Calculated properties

Calculations on Ca<sub>2</sub>Pt<sub>6</sub>Ge (space group C2/m) with DFT-r2SCAN yield a zz component of the Ca electric-field-gradient tensor in its principal axis system of 0.88 ×10²¹ V/m², a η<sub>Q</sub>(Ca) of 0.07, a Ca quadrupolar coupling magnitude of 0.864 MHz, a frequency of the uppermost Ca NQR line of 0.185 MHz, a zz component of the Ge electric-field-gradient tensor in its principal axis system of -8.59 ×10²¹ V/m² and a η<sub>Q</sub>(Ge) of 0.22.
Calculations on KZrVO<sub>5</sub> (space group C2/c) with DFT-r2SCAN yield a zz component of the K electric-field-gradient tensor in its principal axis system of 2.86 ×10²¹ V/m², a η<sub>Q</sub>(K) of 0.94, a K quadrupolar coupling magnitude of 4.16 MHz, a frequency of the uppermost K NQR line of 2.37 MHz, a zz component of the Zr electric-field-gradient tensor in its principal axis system of -22.6 ×10²¹ V/m² and a η<sub>Q</sub>(Zr) of 0.33.
With DFT-r2SCAN, we obtain for Sc<sub>5</sub>ZnSn<sub>3</sub> (space group P6<sub>3</sub>/mcm) a zz component of the Zn electric-field-gradient tensor in its principal axis system of -3.92 ×10²¹ V/m², a η<sub>Q</sub>(Zn) of 0.00, a Zn quadrupolar coupling magnitude of 11.6 MHz, a frequency of the uppermost Zn NQR line of 3.47 MHz, a zz component of the Sn electric-field-gradient tensor in its principal axis system of 9.53 ×10²¹ V/m² and a η<sub>Q</sub>(Sn) of 0.47.
With DFT-r2SCAN, we obtain for cubic RuNaFr$_{2}$F$_{6}$ (space group Fm$\bar{3}$m) a zz component of the Ru electric-field-gradient tensor in its principal axis system of -23.5 ×10²¹ V/m², a η<sub>Q</sub>(Ru) of 0.00, a Ru quadrupolar coupling magnitude of 262 MHz, a frequency of the uppermost Ru NQR line of 78.5 MHz, a zz component of the F electric-field-gradient tensor in its principal axis system of 12.7 ×10²¹ V/m² and a η<sub>Q</sub>(F) of 0.00.
With DFT-r2SCAN, we obtain for NaCu<sub>6</sub>Se<sub>4</sub> (space group R-3m) a zz component of the Na electric-field-gradient tensor in its principal axis system of -0.22 ×10²¹ V/m², a η<sub>Q</sub>(Na) of 0.00, a Na quadrupolar coupling magnitude of 0.559 MHz and a frequency of the uppermost Na NQR line of 0.280 MHz.
With r2SCAN+U, we obtain for Ba<sub>3</sub>Ti<sub>2</sub>O<sub>6</sub> (space group I4/mmm) a zz component of the Ti electric-field-gradient tensor in its principal axis system of 5.88 ×10²¹ V/m², a η<sub>Q</sub>(Ti) of 0.00, a Ti quadrupolar coupling magnitude of 35.1 MHz and a frequency of the uppermost Ti NQR line of 7.52 MHz.
Calculations on Y<sub>2</sub>MgRh<sub>4</sub>Sn<sub>3</sub> (space group P-4m2) with DFT-r2SCAN yield a zz component of the Y electric-field-gradient tensor in its principal axis system of 3.42 ×10²¹ V/m², a η<sub>Q</sub>(Y) of 0.12, a zz component of the Mg electric-field-gradient tensor in its principal axis system of -0.32 ×10²¹ V/m², a η<sub>Q</sub>(Mg) of 0.00, a Mg quadrupolar coupling magnitude of 1.52 MHz and a frequency of the uppermost Mg NQR line of 0.456 MHz.
Calculations on Na<sub>2</sub>BaCeSe<sub>4</sub> (space group P2/m) with r2SCAN+rVV10 yield a zz component of the Ba electric-field-gradient tensor in its principal axis system of -6.87 ×10²¹ V/m², a η<sub>Q</sub>(Ba) of 0.93, a Ba quadrupolar coupling magnitude of 39.2 MHz and a frequency of the uppermost Ba NQR line of 22.2 MHz.
With DFT-r2SCAN, we obtain for CsKTl2F4 (space group P2/m) a zz component of the Cs electric-field-gradient tensor in its principal axis system of -3.92 ×10²¹ V/m², a η<sub>Q</sub>(Cs) of 0.75, a Cs quadrupolar coupling magnitude of 0.325 MHz, a frequency of the uppermost Cs NQR line of 0.065 MHz, a zz component of the K electric-field-gradient tensor in its principal axis system of 0.96 ×10²¹ V/m² and a η<sub>Q</sub>(K) of 0.89.
With DFT-r2SCAN, we obtain for Ca2MnRh4Sb3 (space group P-4m2) a zz component of the Ca electric-field-gradient tensor in its principal axis system of 0.81 ×10²¹ V/m², a η<sub>Q</sub>(Ca) of 0.36, a Ca quadrupolar coupling magnitude of 0.795 MHz, a frequency of the uppermost Ca NQR line of 0.168 MHz, a zz component of the Mn electric-field-gradient tensor in its principal axis system of 2.00 ×10²¹ V/m² and a η<sub>Q</sub>(Mn) of 0.00.
With DFT-r2SCAN, we obtain for Ge<sub>3</sub>As<sub>4</sub> (space group P-43m) a zz component of the Ge electric-field-gradient tensor in its principal axis system of -0.139 ×10²¹ V/m², a η<sub>Q</sub>(Ge) of 0.00, a Ge quadrupolar coupling magnitude of 0.657 MHz, a frequency of the uppermost Ge NQR line of 0.109 MHz, a zz component of the As electric-field-gradient tensor in its principal axis system of -9.15 ×10²¹ V/m² and a η<sub>Q</sub>(As) of 0.00.
Calculations on Ca<sub>4</sub>AgBi (space group C2/c) with DFT-r2SCAN yield a zz component of the Ag electric-field-gradient tensor in its principal axis system of -4.16 ×10²¹ V/m², a η<sub>Q</sub>(Ag) of 0.85, a zz component of the Bi electric-field-gradient tensor in its principal axis system of 14.6 ×10²¹ V/m², a η<sub>Q</sub>(Bi) of 0.39, a Bi quadrupolar coupling magnitude of 149 MHz and a frequency of the uppermost Bi NQR line of 24.5 MHz.
Calculations on YFe2Al2B (space group P4/mmm) with DFT-r2SCAN yield a zz component of the Y electric-field-gradient tensor in its principal axis system of -3.58 ×10²¹ V/m², a η<sub>Q</sub>(Y) of 0.14, a zz component of the Fe electric-field-gradient tensor in its principal axis system of -4.14 ×10²¹ V/m², a η<sub>Q</sub>(Fe) of 0.68, a zz component of the Al electric-field-gradient tensor in its principal axis system of -0.77 ×10²¹ V/m² and a η<sub>Q</sub>(Al) of 0.02.
With r2SCAN+rVV10, we obtain for Bi3SCl7 (space group P3m1) a zz component of the Bi electric-field-gradient tensor in its principal axis system of -29.0 ×10²¹ V/m², a η<sub>Q</sub>(Bi) of 0.10, a Bi quadrupolar coupling magnitude of 295 MHz, a frequency of the uppermost Bi NQR line of 49.2 MHz, a zz component of the S electric-field-gradient tensor in its principal axis system of -1.92 ×10²¹ V/m² and a η<sub>Q</sub>(S) of 0.00.
With DFT-r2SCAN, we obtain for Ba<sub>2</sub>MnIr<sub>3</sub>O<sub>12</sub> (space group R-3m) a zz component of the Ba electric-field-gradient tensor in its principal axis system of -1.88 ×10²¹ V/m², a η<sub>Q</sub>(Ba) of 0.00, a Ba quadrupolar coupling magnitude of 10.7 MHz, a frequency of the uppermost Ba NQR line of 5.36 MHz, a zz component of the Mn electric-field-gradient tensor in its principal axis system of 0.70 ×10²¹ V/m² and a η<sub>Q</sub>(Mn) of 0.00.
Calculations on CaZnAl<sub>2</sub> (space group Cmcm) with DFT-r2SCAN yield a zz component of the Zn electric-field-gradient tensor in its principal axis system of 2.64 ×10²¹ V/m², a η<sub>Q</sub>(Zn) of 0.42, a Zn quadrupolar coupling magnitude of 7.78 MHz and a frequency of the uppermost Zn NQR line of 2.26 MHz.